| Formula | Space group | Functional | Result |
|---|---|---|---|
| Ti₄W₅ | I4/mmm, #139 | PET-MAD-S 1.6 (machine-learned potential) | conventional cell volume (Z = 2) 292.7 Å³; volume per atom 16.26 Å³ |
| Cs₃ErAs₂ | Ibam, #72 | r²SCAN | conventional cell volume 1034 Å³; number of formula units Z 4; volume per atom 43.08 Å³ |
| Cs₂Zn₃ScF₁₂ | R3̄m, #166 | r²SCAN | conventional cell volume (hexagonal axes) 858.6 Å³; number of atoms in the cell 54 |
| Lu₃C₂ | P3̄m1, #164 | PBEsol | conventional cell volume 91.08 Å³; number of formula units Z 1; volume per atom 18.22 Å³ |
| rocksalt BAs | - | LDA | conventional cell volume 94.25 Å³; number of formula units Z 4; volume per atom 11.78 Å³ |
| Cu₂InBTe₄ | I4̄, #82 | PBEsol | conventional cell volume 403.0 Å³; number of atoms in the cell 16 |
| KSnF3 | Pnma | r²SCAN | conventional cell volume (Z = 4) 381.2 Å³; volume per atom 19.06 Å³ |
| AgHg₂BS₄ | Pmn2₁, #31 | r2SCAN+rVV10 | conventional cell volume (Z = 2) 327.5 Å³; volume per atom 20.47 Å³ |